Simulation summary

- PdP3O9 in P-1, at 300 K: r2SCAN wavenumber below which modes carry 50% of the heat in a polycrystal with 100 nm grains 71 1/cm, wavenumber below which modes carry 90% of the heat in a polycrystal with 100 nm grains 260 1/cm
- Ba2HfO4 in #139, holes: HSE06 + spin-orbit coupling thermopower at 600 K for a doping level of 1e+18 cm⁻³ 771 μV/K, thermopower at 600 K for a doping level of 1e+19 cm⁻³ 573 μV/K, thermopower at 600 K for a doping level of 1e+20 cm⁻³ 376 μV/K, thermopower at 600 K for a doping level of 1e+21 cm⁻³ 187 μV/K
- TaRhB in #63: r2SCAN C_abs/V of a small sphere in water (400–700 nm) 12 μm²/μm³, C_abs/V of a small sphere in water (700–1350 nm) 3.6 μm²/μm³
- LaHfTaO6 in #33: r2SCAN net spin moment 0.00 Bohr magnetons per atom
- Na2SrSe2 in #164: HSE06 effective mass of electrons 0.24 m_0
- CaNi2TeO6 in R3: r2SCAN+U theoretical band gap of the nonpolar reference structure 3.18 eV
- Au5Zn in #12, (10-1) slab: r2SCAN (remark: perhaps lowered by a distortion) specific surface energy 0.90 J m-2
- CrTiVSe4 in Cm: r2SCAN Vzz(Cr) 0.66 ×10²¹ V/m², quadrupole asymmetry parameter for chromium 0.72, unsigned quadrupole coupling constant (QCC) of Cr 2.40 MHz, position of the highest-frequency peak in the chromium NQR spectrum 1.30 MHz, Vzz(Ti) -4.53 ×10²¹ V/m², quadrupole asymmetry parameter for titanium 0.46